Computed values

When orthorhombic Sn2SeS [Pmn21, No. 31] is calculated with r2SCAN, the volume of the conventional unit cell (8 atoms) is 215.7 Å³.

We ran r2SCAN on Ca2Sn3O8 [C2/m] and found that its unit cell volume (26 atoms) is 362.8 Å³.

We ran r2SCAN on tetragonal IrNi3CuAl5 [P4mm, No. 99] and found that its cell volume V is 123.2 Å³ and its number of atoms in the cell is 10.

When La2Mn2O3Te2 [Immm] is calculated with r2SCAN, the volume of the unit cell (18 atoms) is 361.3 Å³.

When tetragonal NaMg4Ag5 [P4/mmm, No. 123] is calculated with r2SCAN, the volume of the conventional unit cell is 188.2 Å³ and the number of atoms in the cell is 10.

When tetragonal Ni8Sb [I4/mmm, No. 139] is calculated with r2SCAN, the conventional cell volume is 205.7 Å³ and the number of atoms in the cell is 18.

We ran r2SCAN+rVV10 on orthorhombic Tl2MgS2 [Ibam, No. 72] and found that its unit cell volume (20 atoms) is 533.6 Å³.

We ran SCAN on θ-TaN [P-6m2] and found that its unit cell volume (2 atoms) is 21.36 Å³.

We ran vdW-DF3-opt1 on Nb3W2V [P4/mmm] and found that its unit cell volume (6 atoms) is 97.21 Å³.

We ran PET-OMat-S (machine-learned potential) on rock-salt YN and found that its volume of the unit cell (8 atoms) is 117.9 Å³.

We ran r2SCAN on vacancy-ordered double perovskite Cs2WCl6 and found that its cell volume V is 1096 Å³, its number of formula units Z is 4 and its volume per atom is 30.45 Å³.

When tetragonal TlCuSe [P4/nmm, No. 129] is calculated with r2SCAN, the cell volume (Z = 2) is 139.3 Å³ and the volume per atom is 23.21 Å³.

When rhombohedral Bi8Cd16Sb7PO48 [R3, No. 146] is calculated with r2SCANh, the unit cell volume (hexagonal axes, 240 atoms) is 3238 Å³ and the volume per atom is 13.49 Å³.

We ran vdW-DF-cx on Rh2FeSn [I4/mmm] and found that its unit cell volume (8 atoms) is 117.6 Å³ and its volume per atom is 14.70 Å³.

We ran r2SCAN on Ag3Zn [Pm-3m] and found that its volume of the unit cell is 66.08 Å³ and its number of formula units Z is 1.

When LaPtPb3 [I4mm] is calculated with PET-OMAD-S (machine-learned potential), the cell volume (10 atoms) is 281.1 Å³ and the volume per atom is 28.11 Å³.